{"compound": "MnKTe2", "space_group": "I-4m2", "method": "r2SCAN meta-GGA", "remark": "doubtful: it relaxed to a cell whose proportions differ from the given one's by over 8%; without LO-TO splitting", "ω_max(Γ) [1/cm]": 215}
{"compound": "RhCo4", "space_group": "I4/m", "method": "GGA-PBEsol", "V/N [Å³ per atom]": 11.2}
{"compound": "stannite-type SnHgCu2Se4", "method": "r2SCAN meta-GGA", "Cu 3d projected DOS at the Fermi level (states/eV per Cu atom)": 0.014, "Hg 5d projected DOS at the Fermi level (states/eV per Hg atom)": 0.001, "Sn 5s projected DOS at the Fermi level (states/eV per Sn atom)": 0.00, "Sn 5p projected DOS at the Fermi level (states/eV per Sn atom)": 0.00, "Se 4p projected DOS at the Fermi level (states/eV per Se atom)": 0.009}
{"compound": "ordered Hg0.5Zn0.5S", "space_group": "Pmn21", "system": "sulfur-on-mercury antisite defect (S(Hg))", "method": "r2SCAN with HSE06 band edges", "remark": "further charges may be stable", "double donor level (+2/+1) above Ev [eV]": 0.26, "double donor level (+2/+1) below Ec [eV]": 1.23, "donor level (+1/0) above Ev [eV]": 0.57, "donor level (+1/0) below Ec [eV]": 0.92, "transition level (0/−2) above Ev [eV]": 1.22, "transition level (0/−2) below Ec [eV]": 0.27}
{"compound": "CoLiRb2H6", "space_group": "P-3m1", "method": "r2SCAN meta-GGA", "n(Rb 4p) per atom summed over filled states": 6.0, "VBM-referenced center of mass of the occupied Rb 4p partial DOS [eV]": -10.81, "n(Co 3d) per atom summed over filled states": 8.0, "VBM-referenced center of mass of the occupied Co 3d partial DOS [eV]": -0.65, "n(H 1s) per atom summed over filled states": 1.4, "VBM-referenced center of mass of the occupied H 1s partial DOS [eV]": -2.51}
{"compound": "RhSc8", "space_group": "I4/mmm", "method": "r2SCAN meta-GGA", "electric field gradient Vzz at Rh [×10²¹ V/m²]": 6.88, "Rh-site field-gradient asymmetry parameter": 0.00}
{"compound": "PtRhFe4", "space_group": "Cmmm", "method": "r2SCAN meta-GGA", "modulus of rigidity (G) [GPa]": 79.0, "E [GPa]": 210, "Poisson's coefficient ν": 0.33, "mass per unit volume [g/cm³]": 11.1, "bulk modulus [GPa]": 200, "AU": 0.83}
{"compound": "BiTe", "space_group": "P-3m1", "method": "optB86b-vdW", "mass per unit volume [g/cm³]": 8.05, "formation energy ΔEcp relative to the most competing phases [meV per atom]": 4, "total DOS at the Fermi energy [per eV per atom]": 0.03, "measured": "density = 8.16 g/cm³ (tsumoite, natural mineral, directly measured)"}